{"formula": "tetragonal calcium fluoride", "sg": "P42/mnm, #136", "case": "at 300 K", "xc": "r²SCAN", "frequency at 50% cumulative lattice thermal conductivity for 100 nm grains [1/cm]": 118, "frequency at 90% cumulative lattice thermal conductivity for 100 nm grains [1/cm]": 261}
{"formula": "Mg2HgZnS4", "sg": "I-42m", "case": "at 300 K", "xc": "r²SCAN", "frequency at 50% cumulative lattice thermal conductivity for 100 nm grains [1/cm]": 100, "frequency at 90% cumulative lattice thermal conductivity for 100 nm grains [1/cm]": 164}
{"formula": "cubic Sr3BiN", "sg": "Pm-3m, #221", "case": "at 600 K", "xc": "r2SCAN+rVV10", "frequency at 50% cumulative lattice thermal conductivity for 100 nm grains [1/cm]": 74, "frequency at 90% cumulative lattice thermal conductivity for 100 nm grains [1/cm]": 296}
{"formula": "hexagonal perovskite Ba3Cr2WO9", "case": "at 300 K", "xc": "r2SCAN+U", "frequency at 50% cumulative lattice thermal conductivity for 100 nm grains [1/cm]": 71, "frequency at 90% cumulative lattice thermal conductivity for 100 nm grains [1/cm]": 315}
{"formula": "rhombohedral Y3Mg2TiS8", "sg": "R-3m, #166", "case": "at 600 K", "xc": "r²SCAN", "frequency at 50% cumulative lattice thermal conductivity for 100 nm grains [1/cm]": 58, "frequency at 90% cumulative lattice thermal conductivity for 100 nm grains [1/cm]": 151}
{"formula": "rock-salt manganese selenide", "case": "at 300 K", "xc": "r²SCAN", "frequency at 50% cumulative lattice thermal conductivity for 100 nm grains [1/cm]": 91, "frequency at 90% cumulative lattice thermal conductivity for 100 nm grains [1/cm]": 144}
{"formula": "rhombohedral ordered BaSe0.75S0.25", "sg": "R-3m, #166", "case": "at 300 K", "xc": "r2SCAN+rVV10", "frequency at 50% cumulative lattice thermal conductivity for 100 nm grains [1/cm]": 60, "frequency at 90% cumulative lattice thermal conductivity for 100 nm grains [1/cm]": 97}
{"formula": "tetragonal K2SrP4O12", "sg": "I-4, #82", "case": "at 300 K", "xc": "r²SCAN", "frequency at 50% cumulative lattice thermal conductivity for 100 nm grains [1/cm]": 50, "frequency at 90% cumulative lattice thermal conductivity for 100 nm grains [1/cm]": 297}
{"formula": "orthorhombic Dy2SnS5", "sg": "Pbam, #55", "case": "at 600 K", "xc": "r²SCAN", "frequency at 50% cumulative lattice thermal conductivity for 100 nm grains [1/cm]": 64, "frequency at 90% cumulative lattice thermal conductivity for 100 nm grains [1/cm]": 181}
{"formula": "Mg2Ge3O8", "sg": "C2/m", "case": "at 300 K", "xc": "r²SCAN", "frequency at 50% cumulative lattice thermal conductivity for 100 nm grains [1/cm]": 107, "frequency at 90% cumulative lattice thermal conductivity for 100 nm grains [1/cm]": 284}
{"formula": "monoclinic Sr2BN2I", "sg": "P21/m, #11", "case": "at 600 K", "xc": "r²SCAN", "frequency at 50% cumulative lattice thermal conductivity for 100 nm grains [1/cm]": 48}
{"formula": "MgNi2O3", "sg": "Immm", "case": "at 300 K", "xc": "r2SCAN+U", "frequency at 50% cumulative lattice thermal conductivity for 100 nm grains [1/cm]": 147, "frequency at 90% cumulative lattice thermal conductivity for 100 nm grains [1/cm]": 345}